First-principles data

| compound | symmetry | theory | result |
|---|---|---|---|
| TiRu2OsAl2 | Pmma | r²SCAN | unit cell volume (Z = 2) 164.9 Å³; volume per atom 13.74 Å³ |
| Pt<sub>3</sub>SSe<sub>2</sub>Te<sub>3</sub> | P3m1, #156 | r2SCAN+D3(BJ) | volume of the conventional unit cell (Z = 1) 201.5 Å³ |
| Mo<sub>2</sub>Ge<sub>3</sub> | P-4c2, #116 | r²SCAN | cell volume 334.4 Å³; number of formula units Z 4; volume per atom 16.72 Å³ |
| CuScS<sub>2</sub> | P3m1, #156 | HSE06 | cell volume V 73.64 Å³; number of formula units Z 1 |
| PtVGe | P2<sub>1</sub>/m, #11 | GGA-PBEsol | unit cell volume 85.44 Å³; number of atoms in the cell 6; volume per atom 14.24 Å³ |
| Se (selenium) | R-3m, #166 | SCAN+rVV10 | cell volume (hexagonal axes) 153.5 Å³; number of atoms in the cell 6 |
| ZrPd2Zn | P63/mmc | r²SCAN | unit cell volume 135.9 Å³; number of formula units Z 2; volume per atom 16.99 Å³ |
| CaGa(HAsO<sub>4</sub>)(AsO<sub>4</sub>)·2H<sub>2</sub>O | P2<sub>1</sub>, #4 | r2SCAN+rVV10 | unit cell volume (Z = 2) 438.9 Å³; volume per atom 11.55 Å³ |
| NiAs-type chromium monotelluride | - | MACE-MPA-0 (machine-learned potential) | conventional cell volume 93.31 Å³; number of formula units Z 2 |
| ZrS<sub>2</sub>I<sub>2</sub> | C2/m, #12 | r2SCAN+D3(BJ)-ATM | cell volume (20 atoms) 638.4 Å³ |
| NbZr<sub>2</sub>SnO<sub>8</sub> | P-4m2, #115 | GGA-PBE | conventional cell volume 141.1 Å³; number of formula units Z 1 |
| InNi<sub>2</sub>Sc | Fm-3m, #225 | GGA-PBEsol | unit cell volume 236.8 Å³; number of atoms in the cell 16 |